Crystal	Space group	Case	Method	Remark	Result
BaFe₂F₇	P1̄, No. 2	-	r2SCAN+U	-	elastic constant C11 80.9 GPa; elastic constant C12 46.0 GPa; elastic constant C13 44.1 GPa; elastic constant C22 109 GPa; elastic constant C23 44.1 GPa; elastic constant C33 90.5 GPa
SrAs₂O₆	P6₃/mcm, No. 193	at 600 K	r2SCAN	-	phonon frequency below which 50% of the heat is carried for a grain size of 100 nm 106 cm^-1; phonon frequency below which 90% of the heat is carried for a grain size of 100 nm 376 cm^-1
Fm-3m NaF(100) on I-42d SiO2(001), fit 2	-	-	r2SCAN+rVV10	-	shortest distance across the interface 1.61 angstrom
K₂ZrTeS₂	Cmcm, No. 63	-	r2SCAN+rVV10	-	energy above the convex hull 0.0 meV atom⁻¹; E_coh 4.33 eV/atom; density 3.26 g/cm3; formation energy per atom including spin-orbit coupling -1.578 eV/atom
Ni₁₅O₂₈	P1̄, No. 2	-	r2SCAN+U	-	electron effective mass 2.40 m_0
Mo₃Te₃S	R3̄, No. 148	-	r2SCAN	-	bulk modulus K 28 GPa
VCrFe2	F-43m	(110) surface, 6.0 Å film	SOGGA	doubtful	WF 4.87 eV
La₄SnP₂	Cmcm, No. 63	-	r2SCAN+rVV10	-	elastic constant C11 98.0 GPa; elastic constant C12 50.9 GPa; elastic constant C13 37.9 GPa; elastic constant C22 79.7 GPa; elastic constant C23 46.3 GPa; elastic constant C33 88.7 GPa
amorphous Si76Al24 oxynitride with 18% N	-	-	r2SCAN+rVV10	a learned potential made the glass	harmonic heat capacity at 500 K 0.977 J/g·K; harmonic heat capacity at 600 K 1.04 J/g·K
Sc9Ni5Ge8	Immm	-	r2SCAN	-	maximum phonon wavenumber 297 cm^-1; ⟨ω_ph⟩ 183 cm^-1; Debye temp. (from avg. phonon frequency) 352 K; widest gap in the phonon density of states 0 cm^-1; ZPE 34.1 meV atom⁻¹; specific isochoric heat capacity c_v at T = 298 K 0.400 J/g·K
PdCu₄Ni₂	P1̄, No. 2	-	optB86b-vdW	doubtful: it includes the strain energy of another functional's geometry	formation energy -0.01 eV/atom
Y₄Mg₃Pd	P4/mmm, No. 123	-	r2SCAN	-	bare plasma frequency ω_pl 3.01 eV; Fermi-surface rms average of v_F 3.47 ×10⁵ m/s; product of electrical resistivity ρ and carrier mean free path λ 20.4 ×10⁻¹⁶ Ω m²; ω_p,min 2.84 eV; maximum plasma energy ħω_p 3.09 eV; ρ × λ (best axis) 19.8 ×10⁻¹⁶ Ω m²
Cs2NaLiZn2O4	Cm	-	PBEsol	without LO-TO splitting	maximum zone-center phonon frequency (no LO-TO splitting) 615 cm^-1
Pr₆CoBr₁₀	P1̄, No. 2	-	r2SCAN+rVV10	-	volume per atom 33.8 Å3/atom
Pt₅Cu₂Ge	Pbam, No. 55	-	r2SCAN	-	bare plasma frequency ω_pl 3.88 eV; Fermi-surface rms average of v_F 3.51 ×10⁵ m/s; product of electrical resistivity ρ and carrier mean free path λ 13.1 ×10⁻¹⁶ Ω m²; ω_p,min 3.55 eV; maximum plasma energy ħω_p 4.16 eV; ρ × λ (best axis) 12.6 ×10⁻¹⁶ Ω m²
ScZr₂Rh	I4/mmm, No. 139	-	r2SCAN	-	per-atom electron population of the occupied Sc(3d) states 1.7; occupied Sc 3d band center relative to the Fermi level -1.80 eV; per-atom electron population of the occupied Zr(4d) states 3.1; occupied Zr 4d band center relative to the Fermi level -1.44 eV; per-atom electron population of the occupied Rh(4d) states 8.4; occupied Rh 4d band center relative to the Fermi level -2.94 eV
In2Al2P3As	R3m	-1% uniaxial strain along [0001]	PBEsol	-	lowest optical-branch frequency at the BZ center (negative for an imaginary mode) 40.60 cm^-1
L12-ordered Mn₃Ir	-	-	r2SCAN	-	mean Bader charge on manganese atoms 0.52 e; mean Bader charge on iridium atoms -1.55 e
Zr₅Cl₄	P3̄m1, No. 164	-	r2SCAN	-	volume per atom 23.4 Å3/atom
K₅BaNbAs₄	Cc, No. 9	-	r2SCAN+rVV10	-	EFG tensor eigenvalue V_zz for Ba -10.7 ×10²¹ V/m²; Ba quadrupolar asymmetry parameter η_Q 0.24; magnitude of the Ba quadrupole coupling constant 61.1 MHz; position of the highest-frequency peak in the barium NQR spectrum 30.9 MHz; EFG tensor eigenvalue V_zz for Nb -1.22 ×10²¹ V/m²; Nb quadrupolar asymmetry parameter η_Q 0.92
olivine-type NaSmGeO₄	-	at 300 K	r2SCAN	-	median phonon MFP for thermal transport 29 nm; median speed of heat-carrying phonons 2.6 km s⁻¹; median relaxation time of heat-carrying phonons 10 ps
Sr₃Ca₂As₃(202̄1)	P6₃/mcm, No. 193	-	r2SCAN+rVV10	-	γ_surf 0.79 J m⁻²
Zr2AlN	R-3m	(11-20) surface, 4.8 Å film	PBEsol	-	WF 3.45 eV
Si₁₃C₁₂N	R3, No. 146	-	r2SCAN	-	minimum plasma energy over polarizations 2.74 eV; second-largest principal plasma energy ħω_p as a fraction of the largest 0.81; solar-weighted absorptance of a planar surface 69 %; visible light transmittance of a film 10 nm thick 95 %; localised surface plasmon Q factor (−ε_1/ε_2) for 633 nm light 0.00; R(633 nm) 10 %